Formula & Space group & Theory & Result \\
\hline
TiAg5 & P4/mmm & DFT-PBEsol & unit cell volume (Z = 1) 99.34 Å³ \\
OsIr2ZnGa2Ge2 & P-4n2 & DFT-r2SCAN & volume of the unit cell (Z = 4) 481.6 Å³ \\